Calculated properties

According to PBE, the TiC/2.2 nm HfO₂/0.5 nm SiO₂ gate stack whose O layer contains 1 C and 2 N and whose second atomic layer contains 1 vacancy site(s) has a threshold voltage (Vt) of -0.245 V, a log10 gate leakage of -2.09 A/cm², a Qch/q of 17.1 10¹²/cm², a WF_eff of 3.96 eV and a work per unit area to separate the interface into two free surfaces of 7.34 J m⁻².